Calculated properties

reidite-type hafnium orthosilicate by r2SCAN meta-GGA => field gradient Vzz (O) 6.42 ×10²¹ V/m², field gradient's asymmetry (O) 0.94, quadrupole coupling size (O) 3.97 MHz, highest NQR line (O) 1.06 MHz
(0001) MgCdI4 surface in P-3m1, #164 by r²SCAN+rVV10 => surface energy 0.10 J/m2
TiTaNi2Al2Si2 in Pmm2, #25 by HSE06 hybrid DFT => bulk modulus 140 GPa
LaMgSb2 in P4/nmm, #129 by r²SCAN+rVV10 => states at Fermi level with spin-orbit coupling 0.36 per eV per atom
Sc4InGaN2 in P-6m2, (11-20) surface, 8.0 Å film by HISS => work function 2.96 eV
gallium(III) antimonide (GaSb), Te–Ga defect pair (Te_Sb–Ga_Sb) by HSE06 hybrid DFT => binding energy (positive if they attract) (Fermi level at mid-gap) 0.47 eV, binding energy (positive if they attract) (Fermi level at the conduction band's bottom) 0.47 eV
TiNi2Cu in I4/mmm by r2SCAN meta-GGA => mean Bader basin volume (Ti) 9.1 Å³, mean Bader basin volume (Ni) 12.8 Å³, mean Bader basin volume (Cu) 12.2 Å³
C16H14N4NiO6S4 in P-1, #2 by HSE06 hybrid DFT => calculated band gap 2.63 eV
film of monoclinic arsenic telluride (001) on orthorhombic zinc germanium nitride (010) by r²SCAN+rVV10 with HSE06 band edges => valence offset (film less substrate) 1.39 eV, conduction offset (film less substrate) -1.21 eV
chalcopyrite BeSnAs2 by r2SCAN meta-GGA => mean phonon frequency (Be) 460 cm-1, mean phonon frequency (Sn) 141 cm-1, mean phonon frequency (As) 174 cm-1
In0.1875Al0.8125As0.5625Sb0.4375/In0.875Al0.125P0.75Sb0.25, coherently strained to (001)-oriented InAs by HSE06 with spin–orbit coupling => electron barrier from the first layer into the second -0.566 eV, hole barrier from the first layer into the second -0.0197 eV, calculated first layer's gap 1.39 eV, calculated second layer's gap 0.801 eV
Zn4Al3GaAs4O4 in P1, #1 by DFT (PBEsol) => lowest optical phonon at the zone centre (negative if imaginary) 69.85 cm⁻¹
Ga4B6O15 in R3, #146 by r2SCAN meta-GGA => electrons per atom (filled shells, O 2p) 4.9, band centre from the valence band top (filled shells, O 2p) -2.98 eV
LaPdAuSi2 in I-4m2, #119 by r2SCAN meta-GGA => mean interband ε2 from 800 to 2500 nm 20
BaTiO3/KNbO3 on SrTiO3(001) by a dielectric-dependent hybrid with spin–orbit coupling => calculated first layer's gap 3.20 eV, calculated second layer's gap 2.98 eV
YAs3O9 in Cc, #9 by r2SCAN meta-GGA => powder d 1.13 pm/V, largest d with pump and harmonic polarised alike 1.89 pm/V, Miller ratio 0.204 pm/V